DFT results

Au$_2$PdSn [P$\bar{6}$m2] by MACE-MPA-0 (machine-learned potential) => lowest zone-centre optic mode frequency (negative when imaginary) 67.58 cm^-1
monoclinic ThIF3 [P21/m] by r²SCAN+rVV10 => shear modulus 14.3 GPa, Young's modulus E 38.2 GPa
FeH$_7$K$_2$ [Imm2] by r2SCAN (remark: the magnetic order is undecided) => maximum local moment m$_{max}$ 0.83 μB, magnetic polarization J 0.00 T, energy gain of the FM state over the most stable alternative spin configuration 0.0 meV per magnetic atom
LiN$_2$W [P6$_3$/mmc], ISPIN = 1 by r2SCAN => shear modulus 80 GPa, Young's modulus E 208 GPa
fluorite-type scandium(II) hydride [Fm$\bar{3}$m] by PBEsol, fully quasi-harmonic => fully quasi-harmonic average linear thermal expansivity at 300 K using the PBEsol functional 7.5 ppm/K
lithium iron orthosilicate [P4/nmm] by r²SCAN+U => theoretical direct gap E$_g$^dir 3.10 eV
Be$_3$OsW$_2$ [P6$_3$/mmc] by PBE => magnetic moment 0.00 μB/atom
B$_2$Os$_4$ReTa$_3$ [P4/mbm] by PBE => volume per atom 13.8 Å³ per atom
CeAl2 [P6/mmm] by r2SCAN => ΔH$_f$ -0.46 eV atom⁻¹; vs expt.: CeAl2 (Fd-3m): formation enthalpy -42 kcal/mol (298 K)
β-gallium sesquioxide [C2/m], W atom occupying a Ga lattice site (W$_{\mathrm{Ga}}$) by the study of a defect in HSE06 (on r²SCAN's structures) => E$_C$ − E$_D$ (HSE06) 0.32 eV, depth of the deepest CTL from the closest band edge (HSE06 hybrid functional) 1.68 eV
BAlP2 [P3m1] by PBE0@PBE => theoretical band-gap energy 1.73 eV
Bi$_2$O$_6$Sr [P$\bar{3}$1m] by PBE => lowest zone-centre optic mode frequency (negative when imaginary) 71.14 cm^-1
Pt5NiGe3Si [Amm2], Sn substituting for Ge (7-fold site), 1 in 9 by PBEsol => substitution energy E$_{sub}$ 0.33 eV
ScIr4Zn3 [Cmmm] by r2SCAN => volume per atom 14.2 Å³ per atom
AlB3N4 [P-43m] by PBEsol => theoretical band-gap energy 3.47 eV
CoK$_2$O$_2$ [Ibam] by r2SCAN => theoretical direct gap E$_g$^dir 1.42 eV